Formula	Space group	System	Method	Lowest optical phonon frequency at Γ (imaginary shown as negative) [cm^-1]
Ca2PtGaO6	R-3	P = 12 GPa	MACE-MPA-0 (machine-learned potential)	-44.18
Ir4Ni	R-3m	-1% (0001) biaxial strain	r2SCAN	68.96